Simulation summary

r2SCAN predicts that Fe4La3Si4 [I-43m, #217] has a unit cell volume (Z = 2) of 415.8 Å³.
PBEsol gives NiH [Fm-3m] a unit cell volume of 49.46 Å³ and a number of formula units Z of 4.
rVV10 gives ReB2-type ruthenium diboride a unit cell volume of 54.50 Å³ and a number of formula units Z of 2.
PBE predicts that Co12ZnAl3 [P4/mmm] has a unit cell volume (Z = 1) of 183.1 Å³ and a volume per atom of 11.44 Å³.
r²SCAN+rVV10 gives Li2CoScO4 [R-3m] a unit cell volume (hexagonal axes) of 213.6 Å³ and a number of atoms in the cell of 24.
PET-OMat-S (machine-learned potential) predicts that Hg2SeTe [R3m, #160] has a unit cell volume (hexagonal axes) of 812.6 Å³ and a number of formula units Z of 6.
r2SCAN gives Cu2GaPS3Si [Pmn2_1, #31] a unit cell volume of 289.9 Å³ and a number of atoms in the cell of 16.
AM05 predicts that GeSc2Se2Te2 [I-4m2, #119] has a unit cell volume of 360.3 Å³ and a number of atoms in the cell of 14.
r²SCAN+rVV10 gives Ca3Lu2Ni6Y [Cmmm, #65] a unit cell volume of 448.0 Å³, a number of atoms in the cell of 24 and a volume per atom of 18.67 Å³.
vdW-DF-cx gives AlLiPdTi [F-43m, #216] a unit cell volume of 230.1 Å³ and a number of formula units Z of 4.
r²SCAN+SOC predicts that GaI6In2Na [R-3, #148] has a unit cell volume (hexagonal axes, Z = 3) of 1193 Å³.
r²SCAN+D3(BJ) gives Cu4P2Sr [R-3m, #166] a unit cell volume (hexagonal axes) of 320.4 Å³ and a number of atoms in the cell of 21.
PBE predicts that MgZnCl4 [I41/amd] has a unit cell volume of 507.3 Å³ and a number of formula units Z of 4.
LDA gives Al3CoNi2 [P-3m1, #164] a unit cell volume of 67.48 Å³ and a number of atoms in the cell of 6.
r2SCAN predicts that Al2Ni4ScTa [P4/mmm, #123] has a unit cell volume (Z = 1) of 107.0 Å³.
r2SCAN gives Ba2IrNbO6 [P4/mmm, #123] a unit cell volume (Z = 1) of 134.7 Å³ and a volume per atom of 13.47 Å³.